DFT results

HfSe2 (hafnium diselenide) [R-3m] by r²SCAN+rVV10 => volume per atom 25.9 Å3/atom